DFT results

[r2SCAN+U] orthorhombic perovskite neodymium cobaltite: unit cell volume = 215.6 Å³, number of atoms in the cell = 20, volume per atom = 10.78 Å³
[PBEsol] sodium cadmium antimonide (NaCdSb) (Pnma, no. 62): unit cell volume (Z = 4) = 316.2 Å³, volume per atom = 26.35 Å³
[PBE] Tl2CO (P3m1): unit cell volume (4 atoms) = 78.42 Å³
[r2SCAN] potassium lanthanum copper sulfide (KLa2CuS6) (C2/c, no. 15): unit-cell volume = 999.2 Å³, number of formula units Z = 4
[LDA] calcium osmium cobalt carbide (CaOsCoC2) (I-4m2, no. 119): unit cell volume (Z = 2) = 125.2 Å³, volume per atom = 12.52 Å³
[LAK] titanium orthosilicate (TiSiO4) (F-43m, no. 216): volume of the unit cell (Z = 4) = 495.8 Å³, volume per atom = 20.66 Å³
[r2SCAN] Y-Ni-Ru-Al compound Y3Ni2RuAl3 (P-62m, no. 189): unit-cell volume = 166.9 Å³, number of atoms in the cell = 9
[PBEsol] Ge2HfN4 (P2_1/m, no. 11): conventional cell volume = 190.4 Å³, number of formula units Z = 2
[PBE] Rh-Sn compound RhSn2 (I4/mcm, no. 140): unit cell volume = 243.0 Å³, number of atoms in the cell = 12
[r2SCAN] zinc beryllium rhodium sulfide (Zn7Be8RhS16) (P1, no. 1): cell volume V = 546.2 Å³, number of atoms in the cell = 32
[r2SCAN] rubidium plutonium oxide (Rb2Pu2O7) (Imma, no. 74): volume of the unit cell = 768.2 Å³, number of atoms in the cell = 44
[HSE06+D3(BJ)] ZrTa3Ge4Te4 (I4mm): unit cell volume = 491.6 Å³, number of atoms in the cell = 24
[rSCAN] TaNbPdNi (P4mm): unit cell volume = 61.64 Å³, number of formula units Z = 1
[PET-OMat-S (machine-learned potential)] Li-Ag-Al compound Li2AgAl (F-43m, no. 216): unit cell volume (Z = 4) = 250.8 Å³, volume per atom = 15.68 Å³
[SevenNet-0 (machine-learned potential)] lead orthogermanate (Pb2GeO4) (Fddd, no. 70): volume of the unit cell (56 atoms) = 954.5 Å³
[r2SCAN] cesium lanthanum plutonium oxide (Cs4La3PuO8) (R-3m, no. 166): unit-cell volume (hexagonal axes) = 1002 Å³, number of formula units Z = 3, volume per atom = 20.88 Å³
[MACE-MPA-0 (machine-learned potential)] TaNi2P2 (P-3m1): cell volume V = 67.70 Å³, number of formula units Z = 1
[HSE06] ZrIr6Al (P4/mmm): unit cell volume = 116.9 Å³, number of formula units Z = 1
[SG4] Ca-Au-Ag-Tl compound Ca3Au2AgTl3 (P-62m, no. 189): unit cell volume (Z = 1) = 214.1 Å³
[PBEsol] Ti4As3 (I-43d): unit cell volume (Z = 4) = 437.6 Å³
[rev-vdW-DF2] BiGe2SbTe5 (P3m1): volume of the unit cell = 276.0 Å³, number of atoms in the cell = 9
[PBE] BaCuRuAs2 (I-4m2): unit cell volume = 216.8 Å³, number of formula units Z = 2, volume per atom = 21.68 Å³
[r2SCAN] SrAl2Sb2O7 (R32, no. 155): conventional cell volume (hexagonal axes, 36 atoms) = 581.0 Å³
[PBEsol] Ga2Si2O7 (C2/c, no. 15): cell volume V = 489.1 Å³, number of formula units Z = 4, volume per atom = 11.12 Å³
[r2SCAN] BiSbIn2O6 (Pmn2_1, no. 31): conventional cell volume (20 atoms) = 272.2 Å³
[PBEsol] Pb2Cr3As2O2 (I-4m2, no. 119): unit cell volume = 296.2 Å³, number of atoms in the cell = 18
[PBEsol] ZrNb2CN2 (P3m1, no. 156): unit-cell volume = 66.82 Å³, number of atoms in the cell = 6
[PET-OMat-S+D3(BJ) (machine-learned potential)] half-Heusler HfRhAs (F-43m): unit cell volume = 217.8 Å³, number of formula units Z = 4, volume per atom = 18.15 Å³
[SevenNet-l3i5 (machine-learned potential)] SrMgH4 (Cmc21): unit cell volume (24 atoms) = 301.9 Å³
[r2SCAN+U] Mn2SiO4 (I-42m): cell volume V (Z = 2) = 190.7 Å³, volume per atom = 13.62 Å³
[PBE] bismuth manganese iron oxide (Bi2MnFeO6) (P4/mmm, no. 123): unit-cell volume = 116.4 Å³, number of atoms in the cell = 10
[optB86b-vdW] LiYF4 (I41/a): unit cell volume (Z = 4) = 288.5 Å³, volume per atom = 12.02 Å³